DFT results

| Compound | Symmetry | Theory | Result |
|---|---|---|---|
| Cu2InAlO5 | P63/mmc | MACE-MPA-0 (machine-learned potential) | unit cell volume 209.1 Å³; number of formula units Z 2 |
| Cd3HgSe4 | R3m | Stillinger-Weber (force field) | unit cell volume (hexagonal axes, 24 atoms) 667.1 Å³ |
| chalcopyrite As2BeSi | - | r2SCAN | unit cell volume 303.5 Å³; number of formula units Z 4 |
| ordered Zr0.5Ti0.5O2 | R-3m, no. 166 | rigid-ion Morse (force field) | unit cell volume (hexagonal axes, 18 atoms) 189.4 Å³ |
| Ba3Cu6Ge2Si | C2/m, no. 12 | PBEsol | unit cell volume 506.7 Å³; number of formula units Z 2; volume per atom 21.11 Å³ |
| ordered Ge0.25Si0.75 | P3m1, no. 156 | mBEEF | unit cell volume (4 atoms) 81.71 Å³ |
| Mo3Rh4 | P2_1/m, no. 11 | r2SCAN | unit cell volume 201.0 Å³; number of atoms in the cell 14 |
| CsNaLaRuO6 | F-43m | MACE-MPA-0 (machine-learned potential) | unit cell volume 640.2 Å³; number of formula units Z 4; volume per atom 16.01 Å³ |
| MgSe3TeZn3 | Amm2, no. 38 | PBEsol | unit cell volume 394.9 Å³; number of formula units Z 2; volume per atom 24.68 Å³ |
| CaBe2Ge2-type As2LaNi2 | - | r2SCAN | unit cell volume 170.3 Å³; number of atoms in the cell 10 |
| LaMo5O72UY35 | P1, no. 1 | r2SCAN | unit cell volume 1556 Å³; number of atoms in the cell 114 |
| LaMg2Pd2 | I4/mmm, no. 139 | PBEsol | unit cell volume (Z = 2) 209.5 Å³; volume per atom 20.95 Å³ |
| NbO4Zr | C2/m, no. 12 | PBEsol | unit cell volume (Z = 4) 332.1 Å³ |
| Ag4Cu5 | I4/mmm, no. 139 | r2SCAN | unit cell volume (18 atoms) 254.2 Å³; volume per atom 14.12 Å³ |
| V2W3C2N3 | P-6m2 | LDA | unit cell volume (10 atoms) 94.68 Å³ |
| Ni2AuIn3 | Cmmm | PET-OMat-S (machine-learned potential) | unit cell volume (12 atoms) 231.4 Å³ |